Simulation summary

rhombohedral Co2AgCu in R-3m, (11-20) surface plane, 6.5 Å film
functional: PET-OMat-S (machine-learned potential)
surface energy γ: 1.35 J/m^2

rhombohedral CdCN2 in R-3m, +2.4% shear strain between [11-20] and [0001]
functional: HSE06+BSE
binding energy Eb of the lowest-energy direct exciton: 0.448 eV
refractive index at 589 nm including excitonic effects: 2.172

orthorhombic NaVP2S6 in Fdd2
functional: r2SCAN
electron density-of-states effective mass: 8.7 m_0
NC (300 K): 6.4e+20 per cm³
energy difference from the first conduction band to the next with the same spin: 0.00 eV
separation between the spin-up and spin-down conduction band minima: 0.99 eV
hole mass: 9.3 m_0
mh* (DOS): 6.8 m_0

monoclinic double perovskite Sr2YNbO6, neutral Y vacancy, Y-rich
functional: r2SCAN
unrelaxed defect formation energy: 15.53 eV
change in net magnetisation: 1 Bohr magnetons

La2Te4SeS in Amm2, at 300 K
functional: r2SCAN+rVV10
phonon frequency below which 50% of the heat is carried for a grain size of 100 nm: 73 1/cm
phonon frequency below which 90% of the heat is carried for a grain size of 100 nm: 123 1/cm

tetragonal Sr2Pd4CuGe3 in P-4m2
functional: r2SCAN
remark: metallic, and in good metals electrons carry most of the heat
bulk-to-shear modulus ratio: 3.73
longitudinal speed of sound: 4.14 km s⁻¹
transverse elastic wave velocity vt: 1.84 km s⁻¹
average acoustic velocity: 2.08 km s⁻¹
ΘD: 230 K
κL,min: 0.60 W m⁻¹ K⁻¹

a-SiO2/largely crystalline HfO2 with a dipole layer of mixed oxide, 50% Sm plus 50% Sr
functional: r2SCAN
remark: a learned potential made the glass
ΔVth: -0.923 V
Δt (thickness added to the stack): 2.667 Å
formation energy E_f per cation (crystalline oxide reference): -0.697 eV

CaCdZnNAs in P21/m
functional: PET-MAD-S 1.6 (machine-learned potential)
E_f: -0.53 eV per atom

monoclinic Ba2GaBiO in P21/m
functional: r2SCAN+rVV10
5p-projected electron count per Ba site in the occupied bands: 5.9
occupied Ba 5p band center relative to the valence band maximum: -13.74 eV
4s-projected electron count per Ga site in the occupied bands: 1.4
occupied Ga 4s band center relative to the valence band maximum: -5.27 eV
4p-projected electron count per Ga site in the occupied bands: 1.8
occupied Ga 4p band center relative to the valence band maximum: -2.46 eV

tetragonal TiFeGe in I4/mmm
functional: r2SCAN
closest Fe–Ge contact distance: 2.54 Å
closest Ti–Ge contact distance: 2.60 Å

Al2O3, O migration by the vacancy mechanism, θ-phase, charge +2
functional: r2SCAN
remark: not checked against measurements
migration barrier for the shortest hop (2.54 Å): 1.87 eV

orthorhombic BaGa2B2O7 in Cmcm
functional: r2SCAN
average linear thermal expansion coefficient at room temperature: 6.8 ppm/K
mean coefficient of linear thermal expansion from 300 to 1000 K: 8.0 ppm/K
full-QHA average linear expansion coefficient α at room temperature: 6.9 ppm/K
thermodynamic Gruneisen parameter (300 K): 0.77
isochoric temperature derivative of pressure at room temperature: 1.7 MPa/K
ZPE-induced relative change in equilibrium volume: 0.71 % of volume